Crystal & Space group & Method & Result \\
\hline
RbSH & No. 129 & r²SCAN+rVV10 & cell volume 136.3 Å³; number of formula units Z 2 \\
NbTlO3 & No. 99 & HSE06 & cell volume (5 atoms) 82.86 Å³ \\
BiSr2SbO6 & No. 148 & PBEsol+U+D3(BJ) & cell volume (hexagonal axes, Z = 3) 432.1 Å³ \\
In2MgSe4 & No. 82 & PBEsol0 & cell volume 387.7 Å³; number of atoms in the cell 14; volume per atom 27.69 Å³ \\